First-principles data

Compound, Symmetry, Theory, Volume per atom [Å³/atom]
NaAg4Mn2Cl12, P2/m, r2SCAN+U+rVV10, 24.0